First-principles data

## AlCo5Hf2B2 (P4/mbm)
r²SCAN results
states at Fermi level with spin-orbit coupling: 0.27 per eV per atom
cohesive energy with spin-orbit coupling: 5.67 eV/atom

## InPt2Ba5 (Immm)
r²SCAN results
states at Fermi level with spin-orbit coupling: 0.93 per eV per atom

## Co2Hf2La (I4/mmm)
r²SCAN results
states at Fermi level with spin-orbit coupling: 0.82 per eV per atom
cohesive energy with spin-orbit coupling: 5.11 eV/atom

## ZnHfSc (I4mm)
r²SCAN results
states at Fermi level with spin-orbit coupling: 0.83 per eV per atom
cohesive energy with spin-orbit coupling: 4.03 eV/atom

## Sr2Rh3Sb (P63/mmc)
r²SCAN results
states at Fermi level with spin-orbit coupling: 0.59 per eV per atom

## ordered Hf0.25Ti0.75Ru (Pmmm)
r²SCAN results
states at Fermi level with spin-orbit coupling: 0.23 per eV per atom
cohesive energy with spin-orbit coupling: 6.37 eV/atom

## Ba2Pd6GaSb (R-3m)
r²SCAN results
states at Fermi level with spin-orbit coupling: 0.18 per eV per atom

## Ta5W (P4/mmm)
r²SCAN results
states at Fermi level with spin-orbit coupling: 1.04 per eV per atom
cohesive energy with spin-orbit coupling: 7.56 eV/atom

## Pd2Au3Bi4 (C2/m)
r²SCAN results
states at Fermi level with spin-orbit coupling: 0.42 per eV per atom

## YScPt (P-62m)
r²SCAN results
states at Fermi level with spin-orbit coupling: 0.97 per eV per atom
cohesive energy with spin-orbit coupling: 5.44 eV/atom

## Zr8Hf2Sc (P-1)
r²SCAN results
states at Fermi level with spin-orbit coupling: 1.11 per eV per atom
cohesive energy with spin-orbit coupling: 5.43 eV/atom

## AuPt4Ni (P4/mmm)
r²SCAN results
states at Fermi level with spin-orbit coupling: 0.74 per eV per atom

## Al5Pt3Sr2 (Cmc2_1)
r²SCAN results
states at Fermi level with spin-orbit coupling: 0.46 per eV per atom

## InPt2Y6 (Immm)
r²SCAN results
states at Fermi level with spin-orbit coupling: 0.73 per eV per atom

## ZnAu6Pt (I4/mmm)
r²SCAN results
states at Fermi level with spin-orbit coupling: 0.34 per eV per atom

## Sn4AlMg3Ba2 (P-4m2)
r²SCAN results
states at Fermi level with spin-orbit coupling: 0.19 per eV per atom

## Ga3AuY2 (Fmmm)
r²SCAN results
states at Fermi level with spin-orbit coupling: 0.44 per eV per atom

## Hf3NiPd2Al3 (P-62m)
r²SCAN results
states at Fermi level with spin-orbit coupling: 0.25 per eV per atom

## MoHfAs4 (Cm)
r²SCAN results
states at Fermi level with spin-orbit coupling: 0.02 per eV per atom

## LiYbS2 (R-3m)
r²SCAN results
states at Fermi level with spin-orbit coupling: 0.50 per eV per atom

## CrTlBrCl2 (P4/mmm)
r2SCAN+U+rVV10 results
states at Fermi level with spin-orbit coupling: 0.16 per eV per atom

## Zn3PtZr (P2_1/m)
r²SCAN results
states at Fermi level with spin-orbit coupling: 0.46 per eV per atom
cohesive energy with spin-orbit coupling: 3.52 eV/atom

## Pt4FeY2Ge3 (P-4m2)
r²SCAN results
states at Fermi level with spin-orbit coupling: 0.42 per eV per atom

## HfMgSc2 (R3m)
r²SCAN results
states at Fermi level with spin-orbit coupling: 0.99 per eV per atom
cohesive energy with spin-orbit coupling: 3.89 eV/atom